Al3AgTi2 (R-3m) / r²SCAN / formation energy relative to the convex hull: 63 meV per atom / cohesion energy: 4.16 eV per atom / density of states at the Fermi level: 0.40 per eV per atom / band value of the electronic specific heat coefficient: 5.70 mJ/(mol K²) / ρ: 4.85 g cm⁻³
La2Mg4CoRh (Amm2) / r²SCAN / formation energy relative to the convex hull: 64 meV per atom / cohesion energy: 3.35 eV per atom / density of states at the Fermi level: 0.59 per eV per atom / band value of the electronic specific heat coefficient: 11.04 mJ/(mol K²) / ρ: 4.82 g cm⁻³
Bi2HoO4Cl (P4/mmm) / r²SCAN / Cv (T = 50 K): 47.2 J/(mol K) / Cv (T = 100 K): 93.6 J/(mol K) / Cv (T = 200 K): 145.6 J/(mol K) / Cv (T = 298 K): 169.6 J/(mol K) / Cv (T = 600 K): 191.2 J/(mol K) / Cv (T = 1000 K): 196.0 J/(mol K)
Sn3Rh4Mg (I4/mmm) / r²SCAN / formation energy relative to the convex hull: 98 meV per atom / cohesion energy: 4.64 eV per atom / density of states at the Fermi level: 0.44 per eV per atom / band value of the electronic specific heat coefficient: 8.40 mJ/(mol K²) / ρ: 10.1 g cm⁻³ / formation energy with SOC: -0.475 eV per atom
MoNb3Ta6 (P21/m) / r²SCAN / formation energy relative to the convex hull: 18 meV per atom / cohesion energy: 7.30 eV per atom / density of states at the Fermi level: 1.15 per eV per atom / band value of the electronic specific heat coefficient: 27.0 mJ/(mol K²) / ρ: 13.65 g cm⁻³ / formation energy with SOC: -0.037 eV per atom
Ga4AuSr2Ge3 (P-4m2) / r²SCAN / formation energy relative to the convex hull: 69 meV per atom / cohesion energy: 3.43 eV per atom / density of states at the Fermi level: 0.31 per eV per atom / band value of the electronic specific heat coefficient: 7.4 mJ/(mol K²) / ρ: 6.66 g cm⁻³ / formation energy with SOC: -0.433 eV per atom
Pd5Cu2Sb (I4/mmm) / r²SCAN / formation energy relative to the convex hull: 6 meV per atom / cohesion energy: 4.12 eV per atom / density of states at the Fermi level: 0.52 per eV per atom / band value of the electronic specific heat coefficient: 9.84 mJ/(mol K²) / ρ: 11.05 g cm⁻³ / formation energy with SOC: -0.264 eV per atom
GaNi3Ca2Ge4 (P-4m2) / r²SCAN / formation energy relative to the convex hull: 36 meV per atom / cohesion energy: 4.16 eV per atom / density of states at the Fermi level: 0.40 per eV per atom / band value of the electronic specific heat coefficient: 9.4 mJ/(mol K²) / ρ: 6.12 g cm⁻³